Computed values

## MoRe2B6 (Cmcm)
r2SCAN results
atomic volume: 9.2 Å³/atom

## Ti2Fe3Al (R-3m)
PBEsol results
atomic volume: 12.8 Å³/atom

## PbMnI4 (C2/m)
r2SCAN+U+rVV10 shifted to the HSE06 gap results
direct absorption edge (α = 1 μm⁻¹): 3.55 eV
calculated E_onset − Eg: 0.31 eV
direct absorption edge (α = 10 μm⁻¹): 3.79 eV
direct-transition absorption coefficient α(589 nm): 0.00 per μm
photovoltaic efficiency limit of a 0.5 μm film from direct optical transitions: 1.1 %

## ZnMnGa4Se8 (P-4), at 600 K
r2SCAN+rVV10 results
cubic anharmonic force as a percentage of the harmonic force at classical thermal displacements: 25
100 × τ_4ph⁻¹/τ_total⁻¹ for heat-carrying modes: 14
percentage contribution of tunneling to thermal conductivity: 5

## Sc3MoO7 (C2221)
r2SCAN+U results
magnetic moment at the Mo site: 0.51 μB

## Na2MnU2(C2O4)6·4H2O (P-1)
r2SCAN+U results
modulus of the manganese nuclear quadrupole coupling e²Qq/h: 14.5 MHz
highest ν_NQR(Mn): 4.02 MHz

## Ca3SnO(110)/AlSb(110)
r2SCAN+rVV10 results
W_sep: 0.925 J/m2
shortest nearest-neighbour distance across the interface: 2.75 angstrom
interfacial dipole: -2.20 eV

## SrZnSi (P63/mmc)
HSE06 + SOC results
thermoelectric power of the undoped crystal at 300 K: -10 uV/K
thermoelectric power of the undoped crystal at 600 K: -5 uV/K
thermoelectric power of the undoped crystal at 900 K: 1 uV/K

## Ag2AlSn (P4/mmm)
HISS results
near-Fermi-level density of states (DOS, window half-width ≈ 0.2 eV): 0.260 states/eV per atom

## Y3Sn4 (Cmcm)
r2SCAN results
elastic stiffness C11: 103 GPa
elastic stiffness C12: 45.5 GPa
elastic stiffness C13: 47.5 GPa
elastic stiffness C22: 121 GPa
elastic stiffness C23: 40.1 GPa
elastic stiffness C33: 105 GPa

## CsMgVCl6 (C2)
HSE06 results
calculated band gap: 3.01 eV

## ordered PbSnSe0.5S1.5 (Cmmm), +1% uniaxial strain along [001], other dimensions held
MACE-MPA-0 (machine-learned potential) results
strain energy: 0.646 meV atom⁻¹
uniaxial tensile stress (negative in compression): 0.766 GPa

## ordered Ba3PI1.5Cl0.5 (C2/m)
r2SCAN+rVV10 results
DOS(EF): 0.41 per eV per atom

## amorphous Hf20.8Al15.6Zr3.6O35.4N24.6
r2SCAN+rVV10 results
remark: a learned potential made the glass
volumetric mass density: 7.283 g/cm³
tensile modulus: 160 GPa
⟨CN_cation⟩: 5.25
average bond length: 2.041 angstrom
formation energy: -2.66 eV atom⁻¹

## CuTlTe2 (I-42d), -1.5% biaxial strain in the (001) plane
r2SCAN+SOC results
atomic volume: 30.9 Å³/atom

## CaAg2O4 (I41/a), Ag_i, in equilibrium with the phases into which the crystal would decompose
r2SCAN with HSE06 band edges results
remark: further charges may be stable
formation energy at the VBM for charge state +3: -0.31 eV
formation energy at the VBM for charge state +2: 0.23 eV
formation energy at the VBM for charge state +1: 1.53 eV